Computed values

a-Ge44As21Se35; r²SCAN+rVV10 (remark: a learned potential made the glass); harmonic vibrational heat capacity per unit mass at 100 K 0.223 kJ/(kg K); harmonic vibrational heat capacity per unit mass at 150 K 0.271 kJ/(kg K); harmonic vibrational heat capacity per unit mass at 200 K 0.294 kJ/(kg K); harmonic vibrational heat capacity per unit mass at 250 K 0.306 kJ/(kg K); harmonic vibrational heat capacity per unit mass at 300 K 0.313 kJ/(kg K); harmonic vibrational heat capacity per unit mass at 400 K 0.321 kJ/(kg K)